{"compound": "tetragonal BiAg2SbTe4", "space_group": "No. 119", "method": "r²SCAN+rVV10", "energy above hull (E_hull) [meV per atom]": 57, "E_coh per atom [eV/atom]": 2.81, "total DOS at the Fermi energy [per eV per atom]": 0.22, "γ_bare [mJ/(mol K²)]": 4.16, "density [g cm⁻³]": 7.70, "E_form (SOC) [eV/atom]": -0.080}
{"compound": "orthorhombic AgCu2Pd", "space_group": "No. 65", "method": "r2SCAN meta-GGA", "energy above hull (E_hull) [meV per atom]": 61, "E_coh per atom [eV/atom]": 3.72, "total DOS at the Fermi energy [per eV per atom]": 0.26, "γ_bare [mJ/(mol K²)]": 2.48, "density [g cm⁻³]": 10.31}
{"compound": "orthorhombic InAg9Mg2La2", "space_group": "No. 21", "method": "r2SCAN meta-GGA", "energy above hull (E_hull) [meV per atom]": 5, "E_coh per atom [eV/atom]": 3.09, "total DOS at the Fermi energy [per eV per atom]": 0.49, "γ_bare [mJ/(mol K²)]": 16.1, "density [g cm⁻³]": 8.10}
{"compound": "rhombohedral ordered ThSb0.8As0.2", "space_group": "No. 166", "method": "r²SCAN+rVV10", "energy above hull (E_hull) [meV per atom]": 8, "E_coh per atom [eV/atom]": 5.78, "total DOS at the Fermi energy [per eV per atom]": 0.71, "γ_bare [mJ/(mol K²)]": 3.34, "density [g cm⁻³]": 9.24, "E_form (SOC) [eV/atom]": -1.185}
{"compound": "orthorhombic Bi3CuBa", "space_group": "No. 31", "method": "r²SCAN+rVV10", "energy above hull (E_hull) [meV per atom]": 131, "E_coh per atom [eV/atom]": 3.16, "total DOS at the Fermi energy [per eV per atom]": 0.49, "γ_bare [mJ/(mol K²)]": 5.75, "density [g cm⁻³]": 9.09, "E_form (SOC) [eV/atom]": -0.365}
{"compound": "monoclinic Sn6Te5S", "space_group": "No. 12", "method": "r²SCAN+rVV10", "energy above hull (E_hull) [meV per atom]": 37, "E_coh per atom [eV/atom]": 3.32, "total DOS at the Fermi energy [per eV per atom]": 0.006, "γ_bare [mJ/(mol K²)]": 0.16, "density [g cm⁻³]": 6.30, "E_form (SOC) [eV/atom]": -0.274}
{"compound": "Nb2IrSi2", "space_group": "P4/mbm", "method": "r2SCAN meta-GGA", "energy above hull (E_hull) [meV per atom]": 96, "E_coh per atom [eV/atom]": 6.59, "total DOS at the Fermi energy [per eV per atom]": 0.89, "γ_bare [mJ/(mol K²)]": 10.45, "density [g cm⁻³]": 9.55, "E_form (SOC) [eV/atom]": -0.720}
{"compound": "trigonal Al8Mg3Sr", "space_group": "No. 156", "method": "r2SCAN meta-GGA", "energy above hull (E_hull) [meV per atom]": 58, "E_coh per atom [eV/atom]": 3.03, "total DOS at the Fermi energy [per eV per atom]": 0.41, "γ_bare [mJ/(mol K²)]": 11.6, "density [g cm⁻³]": 2.64}